First-principles data

DFT (r2SCAN) predicts that BeSiAsP(010) (space group Cc) (SiAs termination above BeP) has an outward relaxation of surface Si atoms relative to the slab center of -0.43 Å and an outward relaxation of surface As atoms relative to the slab center of 0.12 Å.

DFT (r2SCAN) predicts that CaFePdGe2 (space group I-4m2) has a shear modulus μ of 42.4 GPa, a Young's modulus of 110 GPa, a Poisson's ratio of 0.30, a D_calc of 6.35 g/cm³, an incompressibility K of 90.7 GPa and a universal anisotropy factor AU of 0.09.

DFT (r2SCAN) gives Sc2Co2In (space group Cmmm) an In 5p PDOS per atom integrated over occupied states of 2.5 and an EF-referenced center of mass of the occupied In 5p partial DOS of -2.31 eV.

r²SCAN+rVV10 predicts that RbCeS2 (space group R-3m) has a ΔEf of -2.1 eV/atom.

DFT (r2SCAN) gives La3AlGe (space group C2/m) a Ge 4s PDOS per atom integrated over occupied states of 1.4, an EF-referenced center of mass of the occupied Ge 4s partial DOS of -7.78 eV, a Ge 4p PDOS per atom integrated over occupied states of 2.9 and an EF-referenced center of mass of the occupied Ge 4p partial DOS of -1.62 eV.

hybrid DFT (HSE06) gives Ag(BF4)Cl (space group P4/nmm) a max. abs. magnetic moment per Ag atom (within atomic spheres) of 0.39 μ_B.

r²SCAN+rVV10 predicts that cubic LaCd (110) on a monoclinic NbAs2 (001) substrate has an ideal work of separation (W_sep) of 2.91 J/m², a minimum atom–atom distance between film and substrate of 2.79 Å and a work function difference (LaCd minus NbAs2) of -1.81 eV.

DFT (r2SCAN) predicts that Sc7Au2Te2 (space group Imm2) has a shear modulus μ of 39.5 GPa, a Young's modulus of 102 GPa, a Poisson's ratio of 0.29, a D_calc of 6.31 g/cm³, an incompressibility K of 79.0 GPa and a universal anisotropy factor AU of 0.36.